barium germanide (BaGe6) [No. 63] by DFT-HSE06 → theoretical band-gap energy 0.00 eV
NaBrF2 [No. 194] by DFT (LDA) → theoretical band-gap energy 1.30 eV
lead aluminum zirconium oxide (PbAl2ZrO6) [No. 164] by B1WC → theoretical band-gap energy 1.90 eV
potassium cobalt sulfide (KCoS2) [No. 160] by DFT-PBEsol → theoretical band-gap energy 0.73 eV
Zn13Sb10 [C2] by DFT-HSE06 → theoretical band-gap energy 0.64 eV
Zr3TiO8 [I-42m] by DFT-r2SCAN → theoretical band-gap energy 3.84 eV
CsAcHfS4 [P21/m] by r2SCAN+rVV10 → theoretical band-gap energy 3.10 eV
germanium(II) selenide [No. 166] by DFT-HSE06 → theoretical band-gap energy 0.18 eV; vs observed: GeSe (orthorhombic): band gap = 1.2 eV (approximate value)
YScCTe [No. 186], lattice fixed to that of YScCSe by DFT-HSE06 → theoretical band-gap energy 0.00 eV
Cd2GaSbO6 [No. 146] by DFT-HSE06 → theoretical band-gap energy 2.74 eV
sodium copper sulfide (NaCu5S3) [No. 182] by DFT-HSE06 → theoretical band-gap energy 0.00 eV; vs observed: optical gap = 0.49 eV (hydrothermally synthesised, diffuse reflectance)
K2NiF4-type calcium orthosilicate [No. 139] by DD-r2SCANH → theoretical band-gap energy 7.60 eV